Formula, Symmetry, Functional, Result
Mg2CdHgSe4, I-42m, PET-OMAD-S (machine-learned potential), unit cell volume (16 atoms) 436.3 Å³; volume per atom 27.27 Å³
Ti2WNiSi4, Pm, DFT-PBEsol, unit cell volume 111.3 Å³; number of atoms in the cell 8; volume per atom 13.91 Å³